When NiY5Sb2 [Pnma, no. 62] is calculated with r²SCAN+rVV10, the 4d-projected electron count per Y site in the occupied bands is 2.1, the occupied Y 4d band center relative to the Fermi level is -1.90 eV, the 3d-projected electron count per Ni site in the occupied bands is 8.8, the occupied Ni 3d band center relative to the Fermi level is -2.16 eV, the 5s-projected electron count per Sb site in the occupied bands is 1.5 and the occupied Sb 5s band center relative to the Fermi level is -9.92 eV.
When K4ZnF6 [R-3c] is calculated with r²SCAN, the 3p-projected electron count per K site in the occupied bands is 6.0, the K 3p-band center vs. VBM (occupied states) is -10.47 eV, the 3d-projected electron count per Zn site in the occupied bands is 10, the Zn 3d-band center vs. VBM (occupied states) is -2.79 eV, the 2p-projected electron count per F site in the occupied bands is 5.8 and the F 2p-band center vs. VBM (occupied states) is -1.59 eV.